First-principles data

| Formula | Space group | Case | Functional | Remark | Result | measured |
|---|---|---|---|---|---|---|
| monoclinic Sc2Zr3Sn4 | #14 | - | DFT (r2SCAN) | - | distance to the convex hull 36 meV per atom; cohesive energy per atom 4.89 eV per atom; D(EF) 0.63 per eV per atom; bare electronic specific heat coefficient γ 13.32 mJ/(mol K²); ρ_calc 6.60 g/cm³; formation energy per atom including spin-orbit coupling -0.649 eV per atom | - |
| hexagonal NbS | #187 | +1.5% biaxial strain parallel to (0001) | PBEsol+DMFT | - | linear specific heat coefficient γ 3.876 mJ/(mol K²) | - |
| monoclinic Co4PdPt | #8 | - | PBEsol+DMFT | - | linear specific heat coefficient γ 131.58 mJ/(mol K²) | - |
| cubic RuGe | #221 | - | DFT (r2SCAN) | - | distance to the convex hull 57 meV per atom; cohesive energy per atom 5.30 eV per atom; D(EF) 0.18 per eV per atom; bare electronic specific heat coefficient γ 0.86 mJ/(mol K²); ρ_calc 10.58 g/cm³ | - |
| orthorhombic NiGe | - | - | PBEsol+DMFT | - | linear specific heat coefficient γ 1.372 mJ/(mol K²) | - |
| Sm3Co4Sn13 | Pm-3n | - | DFT (r2SCAN) | 4f levels left out | distance to the convex hull 37 meV per atom; D(EF) 0.36 per eV per atom; bare electronic specific heat coefficient γ 16.8 mJ/(mol K²); ρ_calc 8.54 g/cm³; formation energy per atom including spin-orbit coupling -0.275 eV per atom | - |
| orthorhombic Ca2Ge | - | - | DFT (r2SCAN) | - | phonon entropy Sph(50 K) 11.7 J/(mol K); phonon entropy Sph(100 K) 38.7 J/(mol K); phonon entropy Sph(200 K) 81.0 J/(mol K); phonon entropy Sph(298 K) 108.9 J/(mol K); phonon entropy Sph(600 K) 160.2 J/(mol K); phonon entropy Sph(1000 K) 198.0 J/(mol K) | - |
| RhPt5Cu4 | P4/mmm | - | PBEsol+DMFT | - | linear specific heat coefficient γ 32.15 mJ/(mol K²) | - |
| CaPd2Zn2 | I4/mmm | - | DFT (r2SCAN) | - | distance to the convex hull 34 meV per atom; cohesive energy per atom 3.25 eV per atom; D(EF) 0.33 per eV per atom; bare electronic specific heat coefficient γ 3.95 mJ/(mol K²); ρ_calc 6.89 g/cm³ | - |
| monoclinic Y6Rh2C | #14 | - | DFT (r2SCAN) | - | distance to the convex hull 23 meV per atom; cohesive energy per atom 5.36 eV per atom; D(EF) 0.65 per eV per atom; bare electronic specific heat coefficient γ 13.77 mJ/(mol K²); ρ_calc 5.70 g/cm³ | - |
| monoclinic Sc2HfCo2 | #15 | - | DFT (r2SCAN) | - | distance to the convex hull 168 meV per atom; cohesive energy per atom 4.92 eV per atom; D(EF) 0.74 per eV per atom; bare electronic specific heat coefficient γ 8.70 mJ/(mol K²); ρ_calc 7.33 g/cm³; formation energy per atom including spin-orbit coupling -0.146 eV per atom | - |
| Ti2RuB2 | P4/mbm | - | DFT (r2SCAN) | - | distance to the convex hull 48 meV per atom; cohesive energy per atom 6.57 eV per atom; D(EF) 0.17 per eV per atom; bare electronic specific heat coefficient γ 1.95 mJ/(mol K²); ρ_calc 6.67 g/cm³ | - |
| tetragonal ZrP2 | #129 | - | DFT (r2SCAN) | - | distance to the convex hull 39 meV per atom; cohesive energy per atom 5.20 eV per atom; D(EF) 0.32 per eV per atom; bare electronic specific heat coefficient γ 2.25 mJ/(mol K²); ρ_calc 5.02 g/cm³ | ZrP2 (Pnma): density = 5.098 g/cm³ (X-ray) |
| monoclinic Ag2In4Ga | #12 | - | DFT (r2SCAN) | - | distance to the convex hull 39 meV per atom; cohesive energy per atom 2.61 eV per atom; D(EF) 0.37 per eV per atom; bare electronic specific heat coefficient γ 6.16 mJ/(mol K²); ρ_calc 7.79 g/cm³ | - |
| MgRuGa | Pmmm | - | DFT (r2SCAN) | - | distance to the convex hull 43 meV per atom; cohesive energy per atom 3.87 eV per atom; D(EF) 0.35 per eV per atom; bare electronic specific heat coefficient γ 2.49 mJ/(mol K²); ρ_calc 5.93 g/cm³ | - |
| RhAl | P213 | - | PBEsol+DMFT | - | linear specific heat coefficient γ 0.582 mJ/(mol K²) | - |
| orthorhombic TiAl2 | #59 | (001) surface, film thickness 8.4 Å | PBEsol+DMFT | - | linear specific heat coefficient γ 8.118 mJ/(mol K²) | - |
| rhombohedral Mg2SnSiO6 | #146 | - | DFT (r2SCAN) | - | isotropically averaged linear thermal expansion coefficient (TEC) at 300 K 6.952 ×10⁻⁶ K⁻¹; linear thermal expansivity normal to the c-axis at 300 K 6.000 ×10⁻⁶ K⁻¹; linear expansion coefficient α∥c at 300 K 8.858 ×10⁻⁶ K⁻¹; heat-capacity-weighted average of the mode Grüneisen parameters at 300 K 1.270; Cp at 300 K 173.3 J/(mol K); entropy at 298.15 K 132.9 J/(mol K) | - |
| monoclinic Sr2ZnGa3 | #8 | - | DFT (r2SCAN) | - | distance to the convex hull 16 meV per atom; cohesive energy per atom 2.76 eV per atom; D(EF) 0.31 per eV per atom; bare electronic specific heat coefficient γ 4.32 mJ/(mol K²); ρ_calc 5.32 g/cm³ | - |
| monoclinic Pr3Si2O7Cl3 | #4 | - | DFT (r2SCAN) | - | phonon entropy Sph(50 K) 27 J/(mol K); phonon entropy Sph(100 K) 98 J/(mol K); phonon entropy Sph(200 K) 232 J/(mol K); phonon entropy Sph(298 K) 338 J/(mol K); phonon entropy Sph(600 K) 558 J/(mol K); phonon entropy Sph(1000 K) 738 J/(mol K) | - |
| tetragonal Ir5InAl4 | #123 | - | DFT (r2SCAN) | - | distance to the convex hull 3 meV per atom; cohesive energy per atom 6.11 eV per atom; D(EF) 0.24 per eV per atom; bare electronic specific heat coefficient γ 5.8 mJ/(mol K²); ρ_calc 13.93 g/cm³; formation energy per atom including spin-orbit coupling -0.840 eV per atom | - |
| glassy As-S-Se (33 at.% S and 31 at.% Se, balance As) | - | - | r2SCAN+rVV10 | a learned potential made the glass | phonon entropy Sph (T = 300 K) 4.55 k_B per atom; ZPVE 32.1 meV per atom | - |
| Ba6Ge2ON | Fm-3m | - | r2SCAN+rVV10 | - | distance to the convex hull 50 meV per atom; cohesive energy per atom 3.99 eV per atom; D(EF) 0.72 per eV per atom; bare electronic specific heat coefficient γ 17.1 mJ/(mol K²); ρ_calc 5.32 g/cm³ | - |
| monoclinic InCl3 | #12 | - | r2SCAN+rVV10 | - | isochoric heat capacity CV at T = 50 K 32.0 J/(mol K); isochoric heat capacity CV at T = 100 K 62.4 J/(mol K); isochoric heat capacity CV at T = 200 K 86.4 J/(mol K); isochoric heat capacity CV at T = 298 K 93.2 J/(mol K); isochoric heat capacity CV at T = 600 K 98.0 J/(mol K); isochoric heat capacity CV at T = 1000 K 99.2 J/(mol K) | heat capacity = 95.3 J/(mol K) (298 K) |
| orthorhombic LaCuZn2 | #63 | - | DFT (r2SCAN) | - | distance to the convex hull 21 meV per atom; cohesive energy per atom 3.00 eV per atom; D(EF) 0.42 per eV per atom; bare electronic specific heat coefficient γ 3.92 mJ/(mol K²); ρ_calc 7.29 g/cm³ | - |
| Ge3Si13 | P1 | - | r2SCAN, quasi-harmonic to first order, at constant pressure, with the electrons' part, if any | - | heat capacity at constant pressure at 300 K (r2SCAN) 326 J/(mol K) | - |
| trigonal Sr9Sn3N2 | #164 | - | r2SCAN, harmonic, at constant volume | - | Cv (r2SCAN, harmonic, T = 298 K) 333 J/(mol K) | - |
| Hf3Rh2NiGa3 | P-62m | (10-10) surface, 6.1 Å film | PBEsol+DMFT | - | linear specific heat coefficient γ 25.461 mJ/(mol K²) | - |
| tetragonal Sc2RuIr3Si4 | #115 | - | DFT (r2SCAN) | - | distance to the convex hull 58 meV per atom; cohesive energy per atom 6.42 eV per atom; D(EF) 0.49 per eV per atom; bare electronic specific heat coefficient γ 11.7 mJ/(mol K²); ρ_calc 9.24 g/cm³; formation energy per atom including spin-orbit coupling -0.970 eV per atom | - |
| trigonal Cs3Cu2CdBr9 | #164 | - | r2SCAN+U+rVV10 | - | distance to the convex hull 40 meV per atom; D(EF) 0.28 per eV per atom; bare electronic specific heat coefficient γ 9.8 mJ/(mol K²); ρ_calc 5.12 g/cm³ | - |
| monoclinic AgTiTeO6 | #15 | - | DFT (r2SCAN) | - | phonon entropy Sph(50 K) 12.6 J/(mol K); phonon entropy Sph(100 K) 44.1 J/(mol K); phonon entropy Sph(200 K) 110.7 J/(mol K); phonon entropy Sph(298 K) 170.1 J/(mol K); phonon entropy Sph(600 K) 302.4 J/(mol K); phonon entropy Sph(1000 K) 411.3 J/(mol K) | - |
| monoclinic BiI2Br | #12 | - | r2SCAN+rVV10 | - | isochoric heat capacity CV at T = 50 K 66.4 J/(mol K); isochoric heat capacity CV at T = 100 K 88.0 J/(mol K); isochoric heat capacity CV at T = 200 K 96.4 J/(mol K); isochoric heat capacity CV at T = 298 K 98.4 J/(mol K); isochoric heat capacity CV at T = 600 K 99.6 J/(mol K); isochoric heat capacity CV at T = 1000 K 99.6 J/(mol K) | - |